Crystal  Symmetry  Functional  Result
AlP  P6₃/mmc  GGA-PBE  unit cell volume 79.58 Å³; number of formula units Z 2
Cs3B3Se10  P-1  r2SCAN+rVV10  cell volume 912.0 Å³; number of atoms in the cell 32; volume per atom 28.50 Å³
AgCuF₈Hg₂  P1̄  r²SCAN  unit-cell volume 165.6 Å³; number of atoms in the cell 12
rhombohedral Bi  -  DFT-LDA  conventional cell volume (hexagonal axes) 200.7 Å³; number of atoms in the cell 6
MgPt₂SnSr  I4̄m2  r²SCAN  unit cell volume 222.2 Å³; number of formula units Z 2
CMgZr₂  P6₃/mmc  revTPSS  volume of the conventional unit cell 150.8 Å³; number of atoms in the cell 8
Ba₃Ga₂O₆  I4/mmm  r²SCAN  unit cell volume 339.8 Å³; number of atoms in the cell 22
ordered Sr₀.₂Ca₀.₈O  C2/m  rigid-ion Morse (force field)  cell volume V (20 atoms) 284.7 Å³; volume per atom 14.24 Å³
NbPb2  Fddd  r²SCAN  cell volume (48 atoms) 1168 Å³; volume per atom 24.33 Å³
CuNi₃  P4/mmm  mBEEF  unit cell volume (Z = 1) 42.52 Å³
LiTe₆Th₂Tl₃  C2/m  r2SCAN+rVV10  unit cell volume 846.2 Å³; number of formula units Z 2
AgLiO₆Ta₂  R3  vdW-DF-cx  cell volume (hexagonal axes, Z = 3) 344.9 Å³
Ge₂InScTe₅  P3m1  DFT-LDA  volume of the conventional unit cell 242.7 Å³; number of atoms in the cell 9
Cd₆SSeTe₄  P3m1  r2SCAN+D3(BJ)-ATM  unit cell volume (Z = 1) 383.5 Å³
AlGa₂N₄Y  Cm  PET-OMAD-S (machine-learned potential)  volume of the unit cell (16 atoms) 166.8 Å³
ordered Ga₀.₅Al₀.₅N  P3m1  r²SCAN  unit cell volume (16 atoms) 174.6 Å³; volume per atom 10.91 Å³
Mg₄O₅Zn  R3̄m  SevenNet-l3i5+D3(BJ) (machine-learned potential)  conventional cell volume (hexagonal axes) 283.1 Å³; number of formula units Z 3; volume per atom 9.437 Å³
Au₄Cu₅Sn₃  P3m1  GGA-PBEsol  unit cell volume (Z = 1) 195.2 Å³
Al  Fm3̄m  DFT-LDA  unit cell volume 62.82 Å³; number of atoms in the cell 4
CoFeSiTi  F4̄3m  r²SCAN  unit cell volume (Z = 4) 185.4 Å³
Fe₃Ga₂Ir₃  R3̄m  r²SCAN  unit cell volume (hexagonal axes) 319.0 Å³; number of formula units Z 3
AlI₄Na  I4̄  GGA-PBEsol  cell volume (Z = 2) 543.8 Å³
Ag₂BeSe₂SnTe₂  C2  MACE-MPA-0 (machine-learned potential)  unit cell volume (16 atoms) 445.1 Å³
Fe₈Ga  I4/mmm  r2SCAN+rVV10  unit-cell volume 212.6 Å³; number of formula units Z 2
Co3Ni5Si3Ge  Pm  DFT-LDA  cell volume (12 atoms) 124.5 Å³
BeSe  P4/nmm  r2SCAN+rVV10  unit-cell volume (Z = 2) 74.64 Å³
FeSi₂  Fm3̄m  r²SCAN  conventional cell volume 152.6 Å³; number of formula units Z 4
CeI₂Te₂  C2/m  r2SCAN+rVV10  cell volume V 804.0 Å³; number of formula units Z 4
NTiV  P4/nmm  GGA-PBEsol  conventional cell volume (6 atoms) 64.64 Å³; volume per atom 10.77 Å³
CaHgO2  R-3m  r²SCAN  cell volume V (hexagonal axes) 207.0 Å³; number of atoms in the cell 12
Na4BrCl3  Pm-3m  PET-MAD-S 1.6 (machine-learned potential)  volume of the conventional unit cell 184.9 Å³; number of atoms in the cell 8
NiPdTa  Pmmn  GGA-PBEsol  conventional cell volume (12 atoms) 170.1 Å³